Computed values

r2SCAN+rVV10, from the Fermi surface gives Nb3B2 [P4/mbm, No. 127] an average Drude plasma frequency of 4.66 eV.